At the HSE06 level, Ag2Ni(BO3)2 [C2/m] shows a calculated Eg of 1.07 eV.